Simulation summary

VAl2LiN4 (Pmn21, No. 31)
functional: at 0 K, r²SCAN
largest clamped electro-optic coefficient: 2.34 pm/V
maximum ratio of clamped n³r to the dielectric constant in the field direction: 2.58 pm/V
clamped n³r along the optimal direction: 27.3 pm/V